Calculated properties

Crystal	Space group	Theory	Result
Re2Se3Te	P-6m2, No. 187	rVV10	volume of the conventional unit cell 273.9 Å³; number of formula units Z 2; volume per atom 22.83 Å³
beta-Lu2Si2O7	-	PBEsol	volume of the unit cell (Z = 2) 277.4 Å³